First-principles data

Q: What does DFT-HSE06 give for Be1 Ca3 O32 V12 (Cm) (remark: the magnetic order is undecided)?
A: The magnetic moment is 0.08 μB per atom.

Task: estimate the DFT-PBEsol result for Co2 Nb1 Zn1 (Fm-3m).
Answer: magnetic moment 0.24 μB per atom

Task: estimate the r2SCAN+rVV10 result for ordered NiSb<sub>0.5</sub>P<sub>0.5</sub> (P2<sub>1</sub>/m).
Answer: magnetic moment 0.00 μB per atom

Q: What does PBEsol+SOC give for CsGdTe2 (P63/mmc)?
A: The magnetic moment is 1.74 μB per atom.

Q: What does DFT-r2SCAN give for Ba4ZrRu3O12 (R-3m)?
A: The magnetic moment is 0.00 μB per atom.

Q: What does r2SCAN+rVV10 give for F6 Ni1 Pt1 (R-3)?
A: The magnetic moment is 0.25 μB per atom.
Measurements on it find a saturation moment per atom of 0.136 μB (LiSbF6 type, 4.2 K, magnetization vs 1/H).

Task: estimate the HISS result for a (100)-oriented Fe3 Ir1 surface (Pmmn) (slab thickness = 4.0 Å).
Answer: magnetic moment 2.65 μB per atom

Q: What does DFT-r2SCAN give for Mn2 Pd3 Pt7 (Fmmm)?
A: The magnetic moment is 0.00 μB per atom.

Q: What does vdW-DF-cx give for delafossite cuprous chromite (remark: in its own antiferromagnetic order)?
A: The magnetic moment is 0.00 μB per atom.

Q: What does DFT-HSE06 give for NdPd2Sn2 (I4/mmm) (-3% uniaxial strain along [100], other dimensions held)?
A: The magnetic moment is 0.62 μB per atom.

Q: What does DFT-PBEsol give for Al1 C1 Co1 Fe2 (P4/mmm) (external pressure of 3 GPa)?
A: The magnetic moment is 0.34 μB per atom.

Q: What does DFT-r2SCAN give for Au4 Ca3 La1 (Im-3m)?
A: The magnetic moment is 0.00 μB per atom.

Task: estimate the DFT-PBEsol result for a (100)-oriented Ge2 Mn1 Pd1 Sr1 surface (I-4m2) (slab thickness = 8.5 Å).
Answer: magnetic moment 0.63 μB per atom

Task: estimate the LDA (VWN) result for Bi1 Se2 Ti1 (P-6m2).
Answer: magnetic moment 0.05 μB per atom

Task: estimate the r2SCANh result for Ba4 Sb2 Te1 (I-42d).
Answer: magnetic moment 0.00 μB per atom

Q: What does WC give for FeNi4Zn3 (P4/mmm)?
A: The magnetic moment is 0.42 μB per atom.